DFT results

| formula | space group | case | theory | longest distance from Sb to its first shell of neighbours [Å] | mean transverse strain [%] |
|---|---|---|---|---|---|
| orthorhombic Sc4P2SbAsO16 | Immm | -2.4% uniaxial strain parallel to [010] | r²SCAN | 2.048 | 0.208 |